DFT results

Q: What does r2SCAN+D4 give for orthorhombic Hg2MoO4 (mercury(I) molybdate) (space group I222)?
A: The magnetization M is 0.00 Bohr magnetons per atom.

Q: What does r2SCAN+rVV10 give for Na2CaSe2 (space group P-3m1)?
A: The magnetization M is 0.00 Bohr magnetons per atom.

Q: What does HSE06 give for a two-dimensional (2D) nanosheet of rhombohedral GaTiCl6 (space group R3) (1 ML)?
A: The magnetization M is 0.12 Bohr magnetons per atom.

Task: estimate the r2SCAN+U+rVV10 result for monoclinic MnCO3·H2O (space group P21/c).
Answer: magnetization M 0.00 Bohr magnetons per atom

Q: What does r2SCAN give for Mn4FePt5 (space group P4/m)?
A: The magnetization M is 0.00 Bohr magnetons per atom.

Q: What does r2SCAN+rVV10 give for GdIn4Te5 (space group I4/m) (remark: the magnetic order is undecided)?
A: The magnetization M is 0.00 Bohr magnetons per atom.

Task: estimate the r2SCAN+D3 result for orthorhombic PSF3 (trifluorophosphine sulfide) (space group Pnma).
Answer: magnetization M 0.00 Bohr magnetons per atom

Q: What does r2SCAN+rVV10 give for tetragonal Ta4TeBr (space group P4mm)?
A: The magnetization M is 0.00 Bohr magnetons per atom.

Task: estimate the r2SCAN result for orthorhombic CaSiP2 (space group P212121).
Answer: magnetization M 0.00 Bohr magnetons per atom

Task: estimate the r2SCAN+rVV10 result for monoclinic PdMgBr6 (space group C2).
Answer: magnetization M 0.00 Bohr magnetons per atom

Task: estimate the HSE06 result for LiBa2AuBi2 (space group P-6m2).
Answer: magnetization M 0.00 Bohr magnetons per atom

Q: What does r2SCAN give for LaNiIrAl5 (space group Imm2)?
A: The magnetization M is 0.00 Bohr magnetons per atom.

Q: What does r2SCAN give for orthorhombic GaKH2 (space group Pnma)?
A: The magnetization M is 0.00 Bohr magnetons per atom.

Q: What does r2SCAN give for L12 La3In (space group Pm-3m) (remark: the magnetic order is undecided)?
A: The magnetization M is 0.24 Bohr magnetons per atom.

Task: estimate the r2SCAN+D4 result for monoclinic Al2Bi3Te3I2Br7 (space group Cm).
Answer: magnetization M 0.00 Bohr magnetons per atom

Q: What does r2SCAN give for NdAu5As2 (space group P21/m) (remark: 4f moments left out)?
A: The magnetization M is 0.00 Bohr magnetons per atom.

Q: What does r2SCAN+U give for monoclinic Mo2YLi3O6 (space group C2/m)?
A: The magnetization M is 0.00 Bohr magnetons per atom.

Task: estimate the r2SCAN+U+rVV10 result for monoclinic NbMnI4 (space group P2/m).
Answer: magnetization M 0.00 Bohr magnetons per atom

Task: estimate the HSE06 result for Cs2RbBe2TaO6 (space group P-3m1).
Answer: magnetization M 0.00 Bohr magnetons per atom

Q: What does r2SCAN+rVV10 give for rhombohedral V2PbCl6 (space group R3)?
A: The magnetization M is 0.00 Bohr magnetons per atom.

Task: estimate the r2SCAN+rVV10 result for orthorhombic CuCsO2 (space group Cmcm).
Answer: magnetization M 0.00 Bohr magnetons per atom

Task: estimate the r2SCAN result for Y3Ru3SiAs2 (space group P-62m).
Answer: magnetization M 0.00 Bohr magnetons per atom

Task: estimate the PBE result for orthorhombic SnLa (space group Pnma).
Answer: magnetization M 0.00 Bohr magnetons per atom

Task: estimate the r2SCAN result for monoclinic Mn3YO5 (space group P21/m).
Answer: magnetization M 0.00 Bohr magnetons per atom

Q: What does r2SCAN give for tetragonal ScCsF4 (space group P4/mmm)?
A: The magnetization M is 0.00 Bohr magnetons per atom.

Task: estimate the r2SCAN result for hexagonal NbCsSe2 (space group P63/mmc).
Answer: magnetization M 0.00 Bohr magnetons per atom

Task: estimate the r2SCAN+rVV10 result for hexagonal HgNaP (space group P63/mmc).
Answer: magnetization M 0.00 Bohr magnetons per atom

Task: estimate the r2SCAN result for orthorhombic FeAmC2 (space group Amm2).
Answer: magnetization M 1.21 Bohr magnetons per atom

Q: What does HSE06 give for orthorhombic Cu3AsS4 (space group Pmn21)?
A: The magnetization M is 0.00 Bohr magnetons per atom.

Task: estimate the r2SCAN result for half-Heusler SnPtSc.
Answer: magnetization M 0.00 Bohr magnetons per atom

Task: estimate the vdW-DF-cx result for rhombohedral BiPoF (space group R-3m).
Answer: magnetization M 0.00 Bohr magnetons per atom

Task: estimate the r2SCAN result for orthorhombic GaNi2Y2 (space group Immm).
Answer: magnetization M 0.00 Bohr magnetons per atom